crystal & symmetry & case & method & volume [Å³/atom] \\
\hline
Zr2InN MAX phase & - & +1.5% biaxial strain in the (0001) plane & PBEsol & 17 \\
LaCoB & P4/nmm, No. 129 & - & r²SCAN+rVV10 & 18 \\